Computed values

When SiP (R-3m, #166) is calculated with r2SCAN+rVV10, the B_0 is 43 GPa.
We ran r2SCAN+rVV10 on InSb-IV (Cmcm, #63) and found that its shortest Sb–Sb distance is 2.88 Å and its In–Sb nearest-neighbor distance is 3.00 Å.
When La8Ru2Ir3 (C2/m, #12) is calculated with DFT-r2SCAN, the plasma energy is 2.08 eV, the square root of the mean-square Fermi velocity is 3.11 ×10⁵ m/s, the electrical resistivity times electron MFP is 37.9 ×10⁻¹⁶ Ω m², the smallest intraband plasma frequency is 1.88 eV, the max. plasma freq. is 2.27 eV and the ρλ along the most favorable axis is 32.8 ×10⁻¹⁶ Ω m².
We ran r2SCAN+rVV10 on K6ReP4 (P63mc) and found that its theoretical band gap is 0.0 eV.
When Y2AlSn (P21/m, #11) is calculated with DFT-r2SCAN, the volume-normalised absorption cross-section of a small spherical particle in water over 400–700 nm is 15 μm²/μm³ and the volume-normalised absorption cross-section of a small spherical particle in water over 700–1350 nm is 7.9 μm²/μm³.
When Ba(C3H2O3N3)2·2H2O (P-1, #2) is calculated with r2SCAN+rVV10, the mass density is 2.58 g/cm^3, the energy relative to competing phases is 9 meV per atom and the E_coh is 5.07 eV/atom.
We ran DFT-r2SCAN on Ca6CuZn5 (Cmmm) and found that its CIELAB lightness is 74, its a* value is 2, its b* (CIELAB color) is -4 and its chroma in the CIE L*a*b* colour space is 4.
We ran r2SCAN+rVV10 on glassy 37Ta2O5·35.6GeO2·27.4TiO2 (remark: a learned potential made the glass) and found that its ρ is 6.11 g/cm^3.
We ran r2SCAN with HSE06 band edges on a vacancy on the Cu sublattice (VCu) in stannite Cu2HgSnS4 (in the growth that favours it most) and found that its ΔH_f (E_F = E_VBM + E_g/2) is 0.55 eV.
When Ag3BiSb2S6 (P-1, #2) is calculated with DFT-r2SCAN, the C11 is 69.3 GPa, the C12 is 35.0 GPa, the C13 is 25.6 GPa, the C22 is 54.7 GPa, the C23 is 23.6 GPa and the C33 is 64.8 GPa.
We ran r2SCAN+U on Tl2ZnVF6 (Fm-3m, #225) and found that its μ_0M is 0.24 T.
We ran r2SCAN with spin–orbit coupling on GeAs4Te7 (P-3m1, #164) (remark: The undoped crystal's own electrons and holes change the coefficient by 10 μV/K or more up to 10¹⁸ per cm³ at 300 K, up to 10¹⁹ at 600 K and up to 10²⁰ at 900 K, and the second set's often at heavier doping and lower temperature too. Those values, of which some even have their sign reversed, hang on the gap, and on giving electrons and holes the same relaxation time. r2SCAN usually makes a gap too narrow) and found that its intrinsic σ/τ at 300 K is 0.15 ×10¹⁸ per Ω m s.
When Cu2AsSeS2 (Cmc21, #36) is calculated with DFT-r2SCAN, the mean Bader basin volume V_Bader of Cu is 13.9 Å³, the mean Bader basin volume V_Bader of As is 21.0 Å³, the mean Bader basin volume V_Bader of Se is 27.7 Å³ and the mean Bader basin volume V_Bader of S is 22.9 Å³.
When Sr2Sn2N (P21/m, #11) is calculated with r2SCAN+rVV10, the total DOS at the Fermi energy calculated with SOC is 0.30 per eV per atom.
We ran r2SCAN+rVV10 on TlPbYBr6 (P-31c, #163) and found that its Y 4d orbital occupancy per atom is 1.7, its Br 4p orbital occupancy per atom is 5.4 and its occupied Br 4p band center relative to the valence band maximum is -1.85 eV.
We ran r2SCAN shifted to the HSE06 gap on LiCuCdF6 (P-31c, #163) and found that its RI at 589 nm (polarization ⊥ c) is 1.70 and its n_c(589 nm) is 1.69.